DFT results

At the r²SCAN+rVV10 level, ordered LaSe0.5S0.5 (No. 123) shows an imaginary part of the interband dielectric function at 3 eV of 1.8 and an imaginary part of the interband dielectric function at 5 eV of 5.5. According to r²SCAN+rVV10, Ba3InO (Pm-3m) has a lightness (L*) of 67, a CIELAB a* of 1, a yellowness (b*) of 2 and a CIELAB chroma of 2. At the GGA-PBEsol level, Ga4Al2Sb3As3 (P-4m2) shows a VRH shear modulus G of 34.13 GPa, a polycrystalline Young's modulus (Hill) of 85.92 GPa, a single-crystal elastic constant C11 of 110.9 GPa, a single-crystal elastic constant C12 of 24.14 GPa, a single-crystal elastic constant C13 of 43.08 GPa and a single-crystal elastic constant C33 of 91.84 GPa. At the PET-OMat-S (machine-learned potential) level, Pd5Fe3 (No. 123) shows a VRH shear modulus G of 63.49 GPa, a polycrystalline Young's modulus (Hill) of 165.2 GPa, a single-crystal elastic constant C11 of 241.4 GPa, a single-crystal elastic constant C12 of 55.40 GPa, a single-crystal elastic constant C13 of 113.1 GPa and a single-crystal elastic constant C33 of 200.4 GPa. According to HSE06 hybrid DFT, YLaNa2S4 (No. 119) has a computed smallest valence-to-conduction band gap at the same k-point of 3.235 eV. According to r2SCAN meta-GGA, Ag2CuGeS4 (Pmn21) (remark: metallic, and in good metals electrons carry most of the heat) has a ratio of bulk modulus to shear modulus of 3.84, a longitudinal sound velocity of 4.34 km s⁻¹, a S-wave velocity VS of 1.91 km s⁻¹, a Debye velocity of 2.15 km s⁻¹, a Debye characteristic temperature of 233 K and a minimum lattice thermal conductivity of 0.60 W/(m·K). At the r²SCAN+rVV10 level, C6H14N4O2 (C2/c) shows a conduction-band effective mass of 5.10 m_e. At the GGA-PBEsol level, 15R-SiC (R3m) (+1.6% uniaxial strain along [11-20], other dimensions held) (remark: without LO-TO splitting) shows a highest phonon wavenumber at q = 0 (without LO–TO splitting) of 913 cm^-1. When unstrained SiC (15R, R3m) is measured, the highest zone-centre phonon is 965 cm⁻¹ (Raman).